We ran HSE06+D3 on trigonal ordered In0.5Ga0.5Se (space group P3m1) and found that its cell volume V is 219.4 Å³, its number of atoms in the cell is 8 and its volume per atom is 27.42 Å³. When trigonal Pd-Ag compound PdAg2 (space group P-3m1) is calculated with DFT-LDA, the volume of the conventional unit cell is 45.95 Å³ and the number of formula units Z is 1. When monoclinic KNa(N3)2 (space group P2/m) is calculated with PBE0, the volume of the conventional unit cell is 137.1 Å³ and the number of formula units Z is 1. When Na6CTe (space group Pmmm) is calculated with WC, the unit cell volume (Z = 1) is 255.0 Å³. We ran GGA-PBEsol on tetragonal K2MnI2Cl4 (space group I4/mmm) and found that its cell volume is 522.9 Å³ and its number of formula units Z is 2. We ran r2SCAN+rVV10 on monoclinic Sc2Te3 (scandium(III) telluride) (space group C2/m) and found that its cell volume V is 597.0 Å³, its number of formula units Z is 4 and its volume per atom is 29.85 Å³. We ran PET-OMat-S (machine-learned potential) on modderite (cobalt arsenide) and found that its conventional cell volume is 107.5 Å³, its number of formula units Z is 4 and its volume per atom is 13.44 Å³. We ran r2SCAN+rVV10 on trigonal Ba2TeF2 (space group P-3m1) and found that its cell volume is 142.6 Å³ and its number of formula units Z is 1. When Be4TeSe3 (space group Amm2) is calculated with r2SCAN meta-GGA, the volume of the conventional unit cell is 310.2 Å³ and the number of atoms in the cell is 16. We ran vdW-DF3-opt2 on Heusler Pd2HfIn and found that its cell volume V is 279.7 Å³, its number of atoms in the cell is 16 and its volume per atom is 17.48 Å³. We ran SevenNet-l3i5 (machine-learned potential) on hexagonal KGaO2 (potassium metagallate) (space group P63/mmc) and found that its unit-cell volume (8 atoms) is 101.3 Å³ and its volume per atom is 12.66 Å³. When orthorhombic rubidium beryllium bromide (RbBeBr3) (space group Cmc21) is calculated with PET-OMat-S (machine-learned potential), the volume of the unit cell is 698.0 Å³, the number of atoms in the cell is 20 and the volume per atom is 34.90 Å³. We ran r2SCAN meta-GGA on Zr2Mo2C3Si (space group P63mc) and found that its cell volume is 206.0 Å³ and its number of atoms in the cell is 16. When rhombohedral NaSr4N2I3 (space group R-3m) is calculated with r2SCAN+rVV10, the volume of the conventional unit cell (hexagonal axes, Z = 3) is 822.0 Å³ and the volume per atom is 27.40 Å³. When tetragonal Ag4Br3I (space group I-42m) is calculated with GGA-PBEsol, the volume of the unit cell is 480.4 Å³ and the number of formula units Z is 2. We ran MACE-MPA-0 (machine-learned potential) on triclinic Mn-Pd-Au compound MnPd4Au (space group P-1) and found that its cell volume is 94.85 Å³ and its number of formula units Z is 1. We ran r2SCAN meta-GGA on monoclinic CoPdFe6Pt2Ni6 (space group Cm) and found that its unit cell volume is 387.7 Å³ and its number of atoms in the cell is 32. When monoclinic sodium zinc oxide (Na2Zn2O3) (space group P21/c) is calculated with GGA-PBE, the unit cell volume is 186.1 Å³ and the number of atoms in the cell is 14. We ran PET-OMat-S (machine-learned potential) on tetragonal chromium titanium molybdenum nitride (CrTi3MoN5) (space group I4mm) (remark: not the ground state) and found that its cell volume (20 atoms) is 190.8 Å³ and its volume per atom is 9.542 Å³. When trigonal Sc-Co-Ni compound Sc2Co3Ni5 (space group P3m1) is calculated with r2SCAN meta-GGA, the cell volume V is 1004 Å³ and the number of formula units Z is 8. We ran MACE-MPA-0 (machine-learned potential) on tetragonal Ti-Fe-Rh compound Ti3FeRh2 (space group P4/mmm) and found that its unit cell volume (6 atoms) is 86.16 Å³. We ran DFT-LDA on rhombohedral Cd2Zn2S3Se (space group R3m) and found that its unit-cell volume (hexagonal axes) is 535.1 Å³, its number of formula units Z is 3 and its volume per atom is 22.30 Å³. We ran GGA-PBEsol on rhombohedral Sn2Si3C4Ge (space group R3m) and found that its conventional cell volume (hexagonal axes) is 431.7 Å³ and its number of formula units Z is 3. We ran r2SCAN+rVV10 on monoclinic rubidium sodium telluride (RbNaTe5) (space group Cm) and found that its cell volume (14 atoms) is 509.7 Å³.